Task: estimate the SevenNet-0 (machine-learned potential) result for Cd2ZnTe3 in P3m1 (+1% biaxial strain in the (0001) plane, other dimensions held).
Answer: lowest zone-center optical phonon frequency (negative if imaginary) 28.14 1/cm

Task: estimate the HSE result for Zn₅MgS₂Se₄ in Cm, no. 8 (-1% strain applied along the [001] axis).
Answer: theoretical minimum direct energy gap 2.774 eV

Task: estimate the r²SCAN result for Ni₂HfB₂ in C2/c, no. 15.
Answer: volume per atom 10.4 Å^3/atom

Task: estimate the r²SCAN result for BiPdCa in Pnma, no. 62.
Answer: modulus of elasticity in shear 27 GPa and Young's modulus of elasticity 70 GPa

Task: estimate the r²SCAN result for the Bi₁₂GeO₂₀(310) surface in I23, no. 197.
Answer: γ_surf 0.56 J m⁻²

Q: What does r2SCAN+U give for 6H-CrBaO₃ in P6₃/mmc, no. 194?
A: The mean Bader effective charge Q_B of Ba is 1.60 e, the mean Bader effective charge Q_B of Cr is 2.02 e and the mean Bader effective charge Q_B of O is -1.21 e.

Q: What does r²SCAN give for ordered Ge₀.₅Si₀.₅As in Cm, no. 8?
A: The formation enthalpy is -0.04 eV/atom.

Task: estimate the r2SCAN+rVV10 shifted to the HSE06 gap result for AuCs₃S₂ in R3̄c, no. 167.
Answer: ordinary refractive index at 589 nm 1.93 and RI at 589 nm (along c) 2.22